First-principles data

We ran r²SCAN+U on monoclinic La2CuIrO6 (C2/m) and found that its mean net atomic charge of La from Bader analysis is 2.15 e, its mean net atomic charge of Cu from Bader analysis is 1.18 e, its mean net atomic charge of Ir from Bader analysis is 1.72 e and its mean net atomic charge of O from Bader analysis is -1.20 e.
When Cu2MgO4 (R3m) is calculated with r²SCAN, the mean net atomic charge of Cu from Bader analysis is 1.40 e, the mean net atomic charge of Mg from Bader analysis is 1.75 e and the mean net atomic charge of O from Bader analysis is -1.14 e.
When Hg7CdH12 (P-1) is calculated with r²SCAN, the mean net atomic charge of Hg from Bader analysis is -0.02 e, the mean net atomic charge of Cd from Bader analysis is 0.33 e and the mean net atomic charge of H from Bader analysis is -0.01 e.
We ran r²SCAN on monoclinic Sc2Pd2Ga3 (C2/m) and found that its mean net atomic charge of Sc from Bader analysis is 1.58 e, its mean net atomic charge of Pd from Bader analysis is -1.32 e and its mean net atomic charge of Ga from Bader analysis is -0.17 e.